{"formula": "WNi₂Cu", "sg": "Fm-3m", "xc": "DFT-PBEsol", "conventional cell volume (Z = 4) [Å³]": 190.8}
{"formula": "SrCa₄Mg", "sg": "P4/mmm", "xc": "DFT-PBEsol", "unit cell volume [Å³]": 234.5, "number of formula units Z": 1}
{"formula": "U₄Zr₅C₉", "sg": "C2/m", "xc": "DFT-r2SCAN", "unit cell volume [Å³]": 509.8, "number of atoms in the cell": 36}
{"formula": "Sr₂Pd₃Zn₂", "sg": "C2/m", "xc": "DFT-r2SCAN", "volume of the unit cell [Å³]": 299.9, "number of formula units Z": 2}
{"formula": "GaAlSe₃", "sg": "C2/m", "xc": "PET-OMat-S (machine-learned potential)", "unit cell volume [Å³]": 461.0, "number of formula units Z": 4, "volume per atom [Å³]": 23.05}
{"formula": "Sc₃FeGa₃", "sg": "C2/m", "xc": "DFT-r2SCAN", "volume of the unit cell (Z = 4) [Å³]": 521.4}
{"formula": "YNi₂Pt₃", "sg": "Cmmm", "xc": "DFT-PBEsol", "unit cell volume [Å³]": 189.9, "number of formula units Z": 2}
{"formula": "Nb₄V₃WAl₄", "sg": "P2/m", "xc": "DFT-r2SCAN", "unit cell volume [Å³]": 189.7, "number of formula units Z": 1}